compound & system & functional & remark & result \\
\hline
Cmcm ZrTe5(021) on F-43m Li2AgSb(110) & - & r2SCAN+rVV10 with HSE06 band edges & this method failed a lab check: a barrier's change between two metals on one substrate & electron barrier 1.01 eV; hole barrier -0.350 eV \\
PtCoO2 on Si(001) & - & r2SCAN with HSE06 band edges & this method failed its lab check & electron barrier 0.66 eV; hole barrier 0.46 eV \\
Bi_Si substitutional impurity at the CoSi₂(111)∥Si(111) interface, type-B orientation & 1.95×10¹⁴ cm⁻² & r2SCAN & an idealized interface; this method failed its lab check & electron barrier 0.25 eV; hole barrier 0.53 eV \\
PtSi contact to Si(001), with segregated W & - & r2SCAN with HSE06 band edges & this method failed its lab check & electron barrier 0.55 eV; hole barrier 0.57 eV \\
PdCoO₂ contact to c-BN(110) & - & r2SCAN with HSE06 band edges & this method failed its lab check & electron barrier 4.58 eV; hole barrier 1.20 eV \\
CoSn₂ contact to F-terminated diamond(001) & - & r2SCAN with HSE06 band edges & this method failed its lab check & electron barrier 1.43 eV; hole barrier 3.87 eV \\
InSb/amorphous Ti₀.₆Ga₀.₄O₁.₈ interface & - & r2SCAN with hybrid band edges & a learned potential made the glass; this method failed its lab check & electron barrier 1.999 eV; hole barrier 3.141 eV \\
TiNi contact to InAlAs₂(110) & - & r2SCAN with HSE06 band edges & this method failed its lab check & electron barrier 0.36 eV; hole barrier 1.00 eV \\
ZrH₂(112)/GaF₃(011̄2) interface & - & r2SCAN+rVV10 with HSE06 band edges & this method failed a lab check: a barrier's change between two metals on one substrate & electron barrier 1.89 eV; hole barrier 5.87 eV \\
ScGe contact to Si(110) & - & r2SCAN with HSE06 band edges & - & electron barrier 0.27 eV; hole barrier 0.85 eV \\
Zr₂Ni(211)/KN₃(100) interface & - & r2SCAN+rVV10 with HSE06 band edges & this method failed a lab check: a barrier's change between two metals on one substrate & electron barrier 1.43 eV; hole barrier 4.09 eV \\
NiSb₂ contact to GaN(0001̄) & - & r2SCAN with HSE06 band edges & this method failed its lab check & electron barrier 1.20 eV; hole barrier 1.95 eV \\
Pm-3m NbO(100) on P4/nmm NdOCl(001) & - & r2SCAN+rVV10 with HSE06 band edges & this method failed a lab check: a barrier's change between two metals on one substrate; 4f levels left out & electron barrier 0.22 eV; hole barrier 5.72 eV \\
Ta₂AlC(0001)/SrHBr(001) interface & - & r2SCAN+rVV10 with HSE06 band edges & this method failed a lab check: a barrier's change between two metals on one substrate & electron barrier 1.29 eV; hole barrier 3.48 eV \\
In(101) on a monazite-structured LaPO₄(010) substrate & - & r2SCAN+rVV10 with HSE06 band edges & - & electron barrier 3.10 eV \\
ThRh₃(100)/CaAgP(101̄0) interface & - & r2SCAN+rVV10 with HSE06 band edges & this method failed a lab check: a barrier's change between two metals on one substrate & electron barrier 0.17 eV; hole barrier -0.03 eV \\